First-principles data

formula & symmetry & case & expt. & theory & remark & result \\
\hline
V₂B₃ & Cmcm & - & - & r²SCAN & - & softest optical mode frequency at q = 0 (negative if unstable) 192.8 cm⁻¹ \\
ZrTiO4 & P1 & - & ZrTiO4 (Pbcn): refractive index = 2.2 (film, at 500 nm) & r²SCAN & - & high-frequency dielectric constant ε_∞ 5.57; ε_ion 23.8; refraction index 2.36; birefringence magnitude 0.149; below-bandgap Fresnel reflectance 0.164; α_el 9.50 Å³ per formula unit \\
NiIrCu₆ & P4/mmm & under biaxial strain of +2% in the (001) plane & - & SOGGA & - & average volume per atom 11.5 Å3/atom \\
GeAsP & P2₁ & - & - & r2SCAN+rVV10 & - & Bader partial charge averaged over Ge sites 0.54 e; Bader partial charge averaged over As sites -0.12 e; Bader partial charge averaged over P sites -0.42 e \\
Sr₂MnPt₃Sb₄ & P-4m2 & - & - & r2SCAN+SOC & - & magnetocrystalline anisotropy constant -0.34 MJ/m³; magneto-crystalline anisotropy energy E_MCA -0.51 meV per magnetic atom; spin-only magnetisation 0.21 T \\
CsCu₁₅Sn₁₆ & P-3m1 & - & - & r2SCAN+rVV10 & - & heat of formation -0.02 eV atom⁻¹ \\
ordered Mg₀.₂Zn₀.₈Te & I-4m2 & - & - & MACE-MPA-0 (machine-learned potential) & - & average volume per atom 30.8 Å3/atom \\
Na₁₅TlPt₈H₁₆F₆₄ & C2 & - & - & HSE06 & - & calculated VBM–CBM gap 3.61 eV \\
LaIn₃S₆ & P2₁/m & - & - & r²SCAN & - & average volume per atom 22.6 Å3/atom \\
Ca5OSe4 & I-4m2 & - & - & LDA & - & average electron effective mass 1.07 m_e \\
ordered Mg₀.₅Hg₀.₂₅Zn₀.₂₅S & I-42m & substitutional Al on the Mg site (Al_Mg), at the allowed chemical potentials that minimize its formation energy & - & r2SCAN with HSE06 band edges & further charges may be stable & defect formation energy with E_F halfway between the VBM and CBM -0.25 eV \\
rhombohedral Al₄C₃ & R-3m & substitutional Ni on the Al site (Ni_Al), Wyckoff position 6c at (0, 0, 0.29) & - & HSE06 & - & (0/-) level relative to the valence band maximum 0.27 eV; (0/-) level's depth below the conduction band minimum 1.89 eV; (-/2-) level relative to the valence band maximum 1.35 eV; (-/2-) level's depth below the conduction band minimum 0.81 eV \\
Cs3CuU4V4O24 & P1 & - & - & r²SCAN & - & energy relative to competing phases 19 meV/atom \\
PbGe3Se4 & Pm & - & - & r2SCAN+rVV10 & - & electron occupation of the 4p subshell per selenium atom 4.4; mean energy of the filled selenium 4p states measured from the valence band edge -2.91 eV \\
2H-WTe2 & P63/mmc & - & - & HSE06+SOC & - & Seebeck coefficient S of the undoped material at 600 K -79 μV/K; Seebeck coefficient S of the undoped material at 900 K -101 μV/K \\
Ta3TiC2Sn2 & P3m1 & (11-20) surface, 6.4 Å film & - & HSE06 & - & calculated VBM–CBM gap 0.00 eV \\